DFT results

Y2MgZr3N6 (C2/m) by r²SCAN => Y 4d contribution to N(E_F) in states per eV per Y atom 0.30, Zr 4d contribution to N(E_F) in states per eV per Zr atom 0.42, N 2p contribution to N(E_F) in states per eV per N atom 0.077
Y2AlSiC (P21/m) by r²SCAN => Y 4d contribution to N(E_F) in states per eV per Y atom 0.53, Al 3p contribution to N(E_F) in states per eV per Al atom 0.26, Si 3p contribution to N(E_F) in states per eV per Si atom 0.16, C 2p contribution to N(E_F) in states per eV per C atom 0.10
Pd9Te4 (P21/c) by r²SCAN => Pd 4d contribution to N(E_F) in states per eV per Pd atom 0.26, Te 5s contribution to N(E_F) in states per eV per Te atom 0.059, Te 5p contribution to N(E_F) in states per eV per Te atom 0.40
CuPu3S6 (Cmc21) by r²SCAN => Cu 3d contribution to N(E_F) in states per eV per Cu atom 0.091, Pu 6d contribution to N(E_F) in states per eV per Pu atom 0.055, Pu 5f contribution to N(E_F) in states per eV per Pu atom 2.55, S 3p contribution to N(E_F) in states per eV per S atom 0.060
Y2NiPt3In2 (P3m1) by r²SCAN => Y 4d contribution to N(E_F) in states per eV per Y atom 0.61, Ni 3d contribution to N(E_F) in states per eV per Ni atom 0.60, Pt 5d contribution to N(E_F) in states per eV per Pt atom 0.22, In 5s contribution to N(E_F) in states per eV per In atom 0.045, In 5p contribution to N(E_F) in states per eV per In atom 0.77
PdCu14Al (Amm2) by r²SCAN => Pd 4d contribution to N(E_F) in states per eV per Pd atom 0.21, Cu 3d contribution to N(E_F) in states per eV per Cu atom 0.097, Al 3p contribution to N(E_F) in states per eV per Al atom 0.51
Ca2IrPd3Sb4 (P-4m2) by r²SCAN => Ca 3d contribution to N(E_F) in states per eV per Ca atom 0.39, Ir 5d contribution to N(E_F) in states per eV per Ir atom 1.26, Pd 4d contribution to N(E_F) in states per eV per Pd atom 0.29, Sb 5s contribution to N(E_F) in states per eV per Sb atom 0.065, Sb 5p contribution to N(E_F) in states per eV per Sb atom 0.50
BaCaNi3 (P3m1) by r2SCAN+rVV10 => Ba 5d contribution to N(E_F) in states per eV per Ba atom 0.47, Ca 3d contribution to N(E_F) in states per eV per Ca atom 0.23, Ni 3d contribution to N(E_F) in states per eV per Ni atom 0.63